Computed values

We ran PBE on Hf2ZrS6 [P-3m1, #164] and found that its cell volume is 181.6 Å³ and its number of formula units Z is 1.
We ran r2SCAN on Cs2Cd3Te4 [Ibam, #72] and found that its unit cell volume (36 atoms) is 1424 Å³.
We ran PBEsol on Sn2Hg2Se3Te [R3m] and found that its unit-cell volume (hexagonal axes) is 732.5 Å³ and its number of formula units Z is 3.
We ran SCAN+rVV10 on In3AlAs4 [P3m1, #156] and found that its volume of the unit cell is 213.0 Å³ and its number of formula units Z is 1.
We ran EAM (force field) on Co3PtNi2 [P3m1, #156] and found that its unit-cell volume is 70.37 Å³ and its number of atoms in the cell is 6.
We ran PET-OMAD-S+D3(BJ) (machine-learned potential) on WMoS2Te2 [P-6m2, #187] and found that its unit cell volume is 116.0 Å³, its number of formula units Z is 1 and its volume per atom is 19.34 Å³.
When orthorhombic yttrium orthoferrite is calculated with PBE, the cell volume (20 atoms) is 228.4 Å³.
When Rb2ReF7 [C2/c, #15] is calculated with r2SCAN, the unit cell volume is 663.2 Å³ and the number of formula units Z is 4.
When SnGeSeTe [R3m] is calculated with rVV10, the unit cell volume (hexagonal axes) is 700.7 Å³ and the number of atoms in the cell is 24.
When ordered WGe0.5Si1.5 [P4/mmm, #123] is calculated with r2SCAN, the unit cell volume is 165.9 Å³ and the number of atoms in the cell is 12.
We ran r2SCAN+rVV10 on Na2EuMgSb2 [Pmc2_1, #26] and found that its cell volume (Z = 2) is 340.8 Å³.
When CoPtGeSi [P4mm, #99] is calculated with MACE-MPA-0 (machine-learned potential), the unit cell volume (4 atoms) is 55.37 Å³.